Calculated properties

RbCaCoCl5 (C2/c)
functional: r²SCAN+U+rVV10
net magnetic moment: 3.00 μB per formula unit

LiMnVF6 (P321)
functional: r²SCAN+U
remark: the magnetic order is undecided
net magnetic moment: 3.00 μB per formula unit